{"compound": "CrB-type vanadium monoboride (VB)", "method": "r2SCAN", "energy above the convex hull [meV/atom]": 0.0, "atomization energy per atom [eV per atom]": 6.35, "total DOS at the Fermi energy [per eV per atom]": 0.28, "unrenormalised electronic heat capacity coefficient [mJ/(mol K²)]": 1.34, "density [g/cc]": 5.72, "experimental value": "density 5.6 g/cm³"}
{"compound": "Y2Au3Si", "space_group": "Fmmm", "method": "r2SCAN", "energy above the convex hull [meV/atom]": 54, "atomization energy per atom [eV per atom]": 4.73, "total DOS at the Fermi energy [per eV per atom]": 0.58, "unrenormalised electronic heat capacity coefficient [mJ/(mol K²)]": 8.16, "density [g/cc]": 10.47, "formation enthalpy with spin-orbit coupling [eV per atom]": -0.897}
{"compound": "Hf6RuN", "space_group": "P-1", "method": "r2SCAN", "energy above the convex hull [meV/atom]": 94, "atomization energy per atom [eV per atom]": 6.81, "total DOS at the Fermi energy [per eV per atom]": 0.45, "unrenormalised electronic heat capacity coefficient [mJ/(mol K²)]": 8.48, "density [g/cc]": 13.25, "formation enthalpy with spin-orbit coupling [eV per atom]": -0.656}
{"compound": "Au3In2Ga", "space_group": "C2/c", "method": "r2SCAN", "energy above the convex hull [meV/atom]": 60, "atomization energy per atom [eV per atom]": 3.18, "total DOS at the Fermi energy [per eV per atom]": 0.39, "unrenormalised electronic heat capacity coefficient [mJ/(mol K²)]": 5.46, "density [g/cc]": 11.72, "formation enthalpy with spin-orbit coupling [eV per atom]": -0.199}
{"compound": "BaPd4SbAs2", "space_group": "P4/mmm", "method": "r2SCAN", "energy above the convex hull [meV/atom]": 56, "atomization energy per atom [eV per atom]": 3.99, "total DOS at the Fermi energy [per eV per atom]": 0.47, "unrenormalised electronic heat capacity coefficient [mJ/(mol K²)]": 8.80, "density [g/cc]": 8.44, "formation enthalpy with spin-orbit coupling [eV per atom]": -0.644}
{"compound": "Y5Rh", "space_group": "C2/m", "method": "r2SCAN", "energy above the convex hull [meV/atom]": 86, "atomization energy per atom [eV per atom]": 4.60, "total DOS at the Fermi energy [per eV per atom]": 0.77, "unrenormalised electronic heat capacity coefficient [mJ/(mol K²)]": 10.92, "density [g/cc]": 5.22}
{"compound": "Zr3MnIr2", "space_group": "P4/mmm", "method": "r2SCAN", "energy above the convex hull [meV/atom]": 119, "atomization energy per atom [eV per atom]": 6.38, "total DOS at the Fermi energy [per eV per atom]": 0.60, "unrenormalised electronic heat capacity coefficient [mJ/(mol K²)]": 8.46, "density [g/cc]": 10.88, "formation enthalpy with spin-orbit coupling [eV per atom]": -0.612}
{"compound": "W5Mo3", "space_group": "P4/mmm", "method": "r2SCAN", "energy above the convex hull [meV/atom]": 4, "atomization energy per atom [eV per atom]": 7.09, "total DOS at the Fermi energy [per eV per atom]": 0.45, "unrenormalised electronic heat capacity coefficient [mJ/(mol K²)]": 8.40, "density [g/cc]": 15.85, "formation enthalpy with spin-orbit coupling [eV per atom]": 0.005}
{"compound": "Hf6CoIn2", "space_group": "P-62m", "method": "r2SCAN", "energy above the convex hull [meV/atom]": 0.0, "atomization energy per atom [eV per atom]": 5.55, "total DOS at the Fermi energy [per eV per atom]": 1.00, "unrenormalised electronic heat capacity coefficient [mJ/(mol K²)]": 21.15, "density [g/cc]": 12.09, "formation enthalpy with spin-orbit coupling [eV per atom]": -0.253}
{"compound": "Sr3In2", "space_group": "C2/c", "method": "r2SCAN", "energy above the convex hull [meV/atom]": 0.0, "atomization energy per atom [eV per atom]": 2.52, "total DOS at the Fermi energy [per eV per atom]": 0.67, "unrenormalised electronic heat capacity coefficient [mJ/(mol K²)]": 7.90, "density [g/cc]": 4.42}
{"compound": "Nb6FeAl2", "space_group": "P-62m", "method": "r2SCAN", "energy above the convex hull [meV/atom]": 104, "atomization energy per atom [eV per atom]": 5.74, "total DOS at the Fermi energy [per eV per atom]": 0.60, "unrenormalised electronic heat capacity coefficient [mJ/(mol K²)]": 12.69, "density [g/cc]": 7.28}
{"compound": "Mg3Pd", "space_group": "P63cm", "method": "r2SCAN", "energy above the convex hull [meV/atom]": 3, "atomization energy per atom [eV per atom]": 2.72, "total DOS at the Fermi energy [per eV per atom]": 0.46, "unrenormalised electronic heat capacity coefficient [mJ/(mol K²)]": 4.32, "density [g/cc]": 3.88}
{"compound": "SrPdZnSi2", "space_group": "I-4m2", "method": "r2SCAN", "energy above the convex hull [meV/atom]": 0.0, "atomization energy per atom [eV per atom]": 3.92, "total DOS at the Fermi energy [per eV per atom]": 0.30, "unrenormalised electronic heat capacity coefficient [mJ/(mol K²)]": 3.55, "density [g/cc]": 5.67}
{"compound": "Ba6PdPtAg2", "space_group": "P21/c", "method": "r2SCAN", "energy above the convex hull [meV/atom]": 32, "atomization energy per atom [eV per atom]": 3.20, "total DOS at the Fermi energy [per eV per atom]": 0.61, "unrenormalised electronic heat capacity coefficient [mJ/(mol K²)]": 14.4, "density [g/cc]": 5.43, "formation enthalpy with spin-orbit coupling [eV per atom]": -0.411}
{"compound": "La2AlSi3", "space_group": "Imm2", "method": "r2SCAN", "energy above the convex hull [meV/atom]": 2, "atomization energy per atom [eV per atom]": 4.97, "total DOS at the Fermi energy [per eV per atom]": 0.33, "unrenormalised electronic heat capacity coefficient [mJ/(mol K²)]": 4.68, "density [g/cc]": 4.80}
{"compound": "YPd2Sb", "space_group": "Fm-3m", "method": "r2SCAN", "energy above the convex hull [meV/atom]": 120, "atomization energy per atom [eV per atom]": 4.61, "total DOS at the Fermi energy [per eV per atom]": 0.29, "unrenormalised electronic heat capacity coefficient [mJ/(mol K²)]": 2.72, "density [g/cc]": 9.05, "formation enthalpy with spin-orbit coupling [eV per atom]": -0.885}
{"compound": "Sc2Zn3Ge", "space_group": "Pmm2", "method": "r2SCAN", "energy above the convex hull [meV/atom]": 78, "atomization energy per atom [eV per atom]": 3.22, "total DOS at the Fermi energy [per eV per atom]": 0.58, "unrenormalised electronic heat capacity coefficient [mJ/(mol K²)]": 8.22, "density [g/cc]": 5.79}
{"compound": "SrMgGa2Al", "space_group": "I-4m2", "method": "r2SCAN", "energy above the convex hull [meV/atom]": 0.0, "atomization energy per atom [eV per atom]": 2.99, "total DOS at the Fermi energy [per eV per atom]": 0.24, "unrenormalised electronic heat capacity coefficient [mJ/(mol K²)]": 2.80, "density [g/cc]": 4.16}
{"compound": "Na2Cu2UTe4", "space_group": "C2/m", "method": "r2SCAN+rVV10", "energy above the convex hull [meV/atom]": 12, "atomization energy per atom [eV per atom]": 3.71, "total DOS at the Fermi energy [per eV per atom]": 0.26, "unrenormalised electronic heat capacity coefficient [mJ/(mol K²)]": 5.49, "density [g/cc]": 6.32, "formation enthalpy with spin-orbit coupling [eV per atom]": -0.755}
{"compound": "Ba2Rh3O9", "space_group": "I23", "method": "r2SCAN", "energy above the convex hull [meV/atom]": 10, "atomization energy per atom [eV per atom]": 4.81, "total DOS at the Fermi energy [per eV per atom]": 0.40, "unrenormalised electronic heat capacity coefficient [mJ/(mol K²)]": 13.2, "density [g/cc]": 5.82}
{"compound": "Ca2RuN3", "space_group": "Cmce", "method": "r2SCAN", "energy above the convex hull [meV/atom]": 109, "atomization energy per atom [eV per atom]": 4.71, "total DOS at the Fermi energy [per eV per atom]": 0.44, "unrenormalised electronic heat capacity coefficient [mJ/(mol K²)]": 6.24, "density [g/cc]": 4.26}
{"compound": "MnNi3Pt4", "space_group": "Pmma", "method": "r2SCAN", "energy above the convex hull [meV/atom]": 49, "atomization energy per atom [eV per atom]": 5.24, "total DOS at the Fermi energy [per eV per atom]": 0.80, "unrenormalised electronic heat capacity coefficient [mJ/(mol K²)]": 15.04, "density [g/cc]": 15.51, "formation enthalpy with spin-orbit coupling [eV per atom]": -0.242}
{"compound": "CaRhAl5", "space_group": "P4/mmm", "method": "r2SCAN", "energy above the convex hull [meV/atom]": 89, "atomization energy per atom [eV per atom]": 4.14, "total DOS at the Fermi energy [per eV per atom]": 0.30, "unrenormalised electronic heat capacity coefficient [mJ/(mol K²)]": 4.97, "density [g/cc]": 3.64}
{"compound": "La2CoGe", "space_group": "P21/m", "method": "r2SCAN", "energy above the convex hull [meV/atom]": 161, "atomization energy per atom [eV per atom]": 4.55, "total DOS at the Fermi energy [per eV per atom]": 0.72, "unrenormalised electronic heat capacity coefficient [mJ/(mol K²)]": 6.80, "density [g/cc]": 6.55}
{"compound": "Rb2TaTe3O12", "space_group": "R-3m", "method": "r2SCAN", "energy above the convex hull [meV/atom]": 19, "atomization energy per atom [eV per atom]": 4.49, "total DOS at the Fermi energy [per eV per atom]": 0.15, "unrenormalised electronic heat capacity coefficient [mJ/(mol K²)]": 6.3, "density [g/cc]": 5.60, "formation enthalpy with spin-orbit coupling [eV per atom]": -1.678}
{"compound": "La2CoCu", "space_group": "Amm2", "method": "r2SCAN", "energy above the convex hull [meV/atom]": 97, "atomization energy per atom [eV per atom]": 4.14, "total DOS at the Fermi energy [per eV per atom]": 0.68, "unrenormalised electronic heat capacity coefficient [mJ/(mol K²)]": 6.44, "density [g/cc]": 6.92}
{"compound": "Hf3Ni2Cu", "space_group": "Cmmm", "method": "r2SCAN", "energy above the convex hull [meV/atom]": 106, "atomization energy per atom [eV per atom]": 5.67, "total DOS at the Fermi energy [per eV per atom]": 0.89, "unrenormalised electronic heat capacity coefficient [mJ/(mol K²)]": 12.54, "density [g/cc]": 12.36, "formation enthalpy with spin-orbit coupling [eV per atom]": -0.294}
{"compound": "LaMnSi2", "space_group": "P21/m", "method": "r2SCAN", "energy above the convex hull [meV/atom]": 22, "atomization energy per atom [eV per atom]": 4.76, "total DOS at the Fermi energy [per eV per atom]": 0.47, "unrenormalised electronic heat capacity coefficient [mJ/(mol K²)]": 4.40, "density [g/cc]": 5.31}
{"compound": "CrNi2Ir2", "space_group": "Immm", "method": "r2SCAN", "energy above the convex hull [meV/atom]": 91, "atomization energy per atom [eV per atom]": 5.47, "total DOS at the Fermi energy [per eV per atom]": 1.18, "unrenormalised electronic heat capacity coefficient [mJ/(mol K²)]": 13.85, "density [g/cc]": 14.74, "formation enthalpy with spin-orbit coupling [eV per atom]": -0.067}
{"compound": "Sc8RhPt2", "space_group": "C2/m", "method": "r2SCAN", "energy above the convex hull [meV/atom]": 3, "atomization energy per atom [eV per atom]": 5.23, "total DOS at the Fermi energy [per eV per atom]": 0.82, "unrenormalised electronic heat capacity coefficient [mJ/(mol K²)]": 21.2, "density [g/cc]": 6.27, "formation enthalpy with spin-orbit coupling [eV per atom]": -0.775}
{"compound": "Mg6RhPt2", "space_group": "P-3m1", "method": "r2SCAN", "energy above the convex hull [meV/atom]": 53, "atomization energy per atom [eV per atom]": 3.59, "total DOS at the Fermi energy [per eV per atom]": 0.42, "unrenormalised electronic heat capacity coefficient [mJ/(mol K²)]": 8.82, "density [g/cc]": 7.03, "formation enthalpy with spin-orbit coupling [eV per atom]": -0.567}
{"compound": "ZrTi4Ir", "space_group": "C2/m", "method": "r2SCAN", "energy above the convex hull [meV/atom]": 59, "atomization energy per atom [eV per atom]": 5.64, "total DOS at the Fermi energy [per eV per atom]": 0.89, "unrenormalised electronic heat capacity coefficient [mJ/(mol K²)]": 12.60, "density [g/cc]": 7.60, "formation enthalpy with spin-orbit coupling [eV per atom]": -0.383}